* Zr3Hf2Sb4 (#193): DFT-r2SCAN unit cell volume (18 atoms) 396.2 Å³
* PbRb2Sb2 (#72): vdW-DF-C09 volume of the conventional unit cell 866.5 Å³, number of atoms in the cell 20
* RbNb3O12Te2 (#57): DFT-r2SCAN unit cell volume 1061 Å³, number of atoms in the cell 72
* Sr4CaTe5 (R-3m): DFT-r2SCAN volume of the conventional unit cell (hexagonal axes) 1102 Å³, number of formula units Z 3, volume per atom 36.72 Å³
* Zn2Hg2CdSe5 (#160): PET-OMAD-S (machine-learned potential) unit-cell volume (hexagonal axes) 780.2 Å³, number of formula units Z 3
* B4PAsSb2 (R3m): DFT-HSE06 conventional cell volume (hexagonal axes, Z = 3) 364.6 Å³
* Cu2La (#191): DFT-PBEsol cell volume V (3 atoms) 59.46 Å³
* BiKSTe (#160): DFT-HSE06 conventional cell volume (hexagonal axes, Z = 3) 382.7 Å³
* Bi2Ba2O5 (#11): DFT-HSE06 unit cell volume 392.4 Å³, number of formula units Z 2, volume per atom 21.80 Å³
* GaFe2Ge (#225): revTPSS unit cell volume (Z = 4) 183.5 Å³
* GdRhC6 (P-62m): DFT-r2SCAN unit cell volume (Z = 2) 188.8 Å³
* Y2SmNa3S6 (#12): DFT-r2SCAN cell volume (Z = 2) 552.2 Å³
* CoNb2Si2 (#71): DFT-r2SCAN unit cell volume (10 atoms) 140.2 Å³
* AgSn2Sb (R3m): DFT-r2SCAN unit cell volume (hexagonal axes, Z = 3) 322.4 Å³
* CdCaCs2Br6 (#164): r²SCAN+rVV10 cell volume V 347.3 Å³, number of formula units Z 1, volume per atom 34.73 Å³
* Ga2Te5 (I4/m): DFT-PBEsol volume of the unit cell 422.2 Å³, number of atoms in the cell 14
* ilmenite NiTiO3 (R-3): vdW-DF3-opt2 unit-cell volume (hexagonal axes) 299.1 Å³, number of formula units Z 6, volume per atom 9.970 Å³
* HfV2S4 (Imma): DFT-PBEsol unit cell volume (Z = 4) 461.0 Å³, volume per atom 16.46 Å³
* BiCuAg (#12): DFT-PBEsol cell volume (Z = 4) 242.6 Å³, volume per atom 20.22 Å³
* Au2YMg (#225): DFT-r2SCAN conventional cell volume 327.8 Å³, number of formula units Z 4
* GaInN2 (#156): revTPSS cell volume 54.61 Å³, number of formula units Z 1
* YAgMgCa (#216): DFT-r2SCAN conventional cell volume (16 atoms) 420.7 Å³
* RuSe2 (Pa-3): DFT (LDA) unit-cell volume 209.1 Å³, number of atoms in the cell 12
* Ti6InGa (P-6m2): MACE-MPA-0 (machine-learned potential) unit-cell volume 138.2 Å³, number of formula units Z 1
* BaPbIn4O8 (Pm): DFT-r2SCAN unit cell volume 264.8 Å³, number of formula units Z 1
* Ir2P3N (#4): DFT-PBEsol cell volume 164.2 Å³, number of atoms in the cell 12, volume per atom 13.68 Å³
* CaRaSbH (#129): r²SCAN+rVV10 volume of the unit cell (8 atoms) 228.6 Å³, volume per atom 28.58 Å³
* Al5Ag3S9 (#1): DFT-r2SCAN cell volume 733.4 Å³, number of formula units Z 2
* IrO2 (#136): DFT-r2SCAN unit cell volume 63.66 Å³, number of atoms in the cell 6
* GaLaPoO6 (#163): DFT-r2SCAN cell volume 254.0 Å³, number of formula units Z 2
* YPo (#194): N12 unit cell volume 123.0 Å³, number of formula units Z 2
* CsNiO2 (C2/c): r²SCAN+U unit cell volume 353.1 Å³, number of atoms in the cell 16